With GGA-PBEsol, we obtain for SrTi2Bi2O in P4/mmm a net magnetic moment of 0.00 μB per formula unit.

Calculations on PbYO in P4/nmm, no. 129 with r²SCAN yield a net moment per formula unit of 0.00 μB.

Calculations on AuAsO4 in C2/c, no. 15 with r²SCAN yield a magnetic moment of 0.00 μB per formula unit.

Calculations on Co3Ga in I4/mmm, no. 139 with GGA-PBEsol yield a net magnetic moment of 4.02 μB/formula unit.

With r²SCAN, we obtain for Lu2O2Te in I4/mmm, no. 139 a net magnetic moment of 0.00 μB per formula unit.

With HSEsol, we obtain for KY2InS4 in C2/m, no. 12 a total spin moment of 0.00 μB/formula unit.

Calculations on Sc6Ga2C in Fm-3m, no. 225 with r²SCAN (remark: the magnetic order is undecided) yield a magnetic moment of 1.10 μB per formula unit.

Calculations on ZrIr in P2_1/m, no. 11 with r²SCAN yield a net magnetic moment per f.u. of 0.00 μB.

With r²SCAN, we obtain for EuGaO3 in C2/m, no. 12 (remark: another spin order may be lower) a total magnetic moment of 6.0 μB/formula unit.

Calculations on La2CrNiO6 in R-3, no. 148 with r²SCAN (remark: another spin order may be lower) yield a net magnetic moment of 4.0 μB per formula unit.

With r²SCAN+U, we obtain for maricite-type AgMnVO4 a magnetic moment per formula unit of 0.00 μB.

Calculations on Be2CO4 in I-42d, no. 122 with r²SCAN yield a net magnetic moment of 0.00 μB per formula unit.

Calculations on BaSrW2O8 in I-4, no. 82 with r²SCAN yield a total spin moment per formula unit of 0.00 μB.

Calculations on NaTbO2 in Imma, no. 74 with GGA-PBEsol (remark: another spin order may be lower) yield a magnetic moment per formula unit of 6.0 μB.

With r²SCAN, we obtain for Y2CoSn2 in C2/m, no. 12 a net moment of 0.00 μB/formula unit.

Calculations on AgGaSeS in Cc, no. 9 with GGA-PBE yield a net magnetic moment per f.u. of 0.00 μB.

With HSE, we obtain for In5As3S3 in Pmm2, no. 25 a total magnetic moment per formula unit of 0.00 μB.

Calculations on ZrGeTe in P4/nmm with r²SCAN+D4 yield a total magnetic moment of 0.00 μB per formula unit.

With r²SCAN, we obtain for MgCuAl in P-62m, no. 189 a net moment of 0.00 μB/formula unit.

With r²SCAN, we obtain for Ba4Sc3UO12 in Im-3m a total magnetic moment per formula unit of 1.0 μB.

Calculations on Zr5Ge3B in P63/mcm with r²SCAN yield a net magnetic moment of 0.00 μB per formula unit.

Calculations on CsTlSn2Te6 in P1, no. 1 with r²SCAN yield a total magnetic moment of 0.00 μB/formula unit.

With r²SCAN, we obtain for Co6BSnPb in P42/mmc (remark: another spin order may be lower) a magnetic moment of 7.25 μB/formula unit.

Calculations on Ba2Pb in P4/nmm, no. 129 with GGA-PBE yield a magnetic moment of 0.00 μB per formula unit.

Calculations on CrRh3 in Pm-3m, no. 221 with WC (remark: other calculations of this phase find no net moment) yield a magnetic moment of 1.22 μB per formula unit.

Calculations on ZnMo3S4 in P1, no. 1 with r²SCAN+rVV10 yield a magnetic moment of 0.00 μB per formula unit.

With r²SCAN+rVV10, we obtain for CaIr2P2 in P3_221, no. 154 a net magnetic moment of 0.00 μB per formula unit.

Calculations on MgZn4O5 in I4/m with r²SCAN yield a total magnetic moment per formula unit of 0.00 μB.

With r²SCAN, we obtain for Ba2OTe in P4/nmm, no. 129 a net moment of 0.00 μB/formula unit.

Calculations on CaAl2SiS6 in Cmce, no. 64 with r²SCAN yield a magnetic moment per formula unit of 0.00 μB.

With r²SCAN, we obtain for Pb2NiB2O6 in P2_1/c, no. 14 a magnetic moment of 0.00 μB per formula unit.

Calculations on FeMoF6 in P2/c with r²SCAN+U yield a total spin moment of 0.00 μB per formula unit.